Within a model fitted to full electron-phonon transport (PBEsol, on bands fitted to HSE06's, with spin-orbit coupling), NaSbTe₂ (#166) (carriers: electrons) is found to have a best power factor with electrons, as a mean over directions, by a model fitted to full matrix elements of 7.6 μW/(cm K²).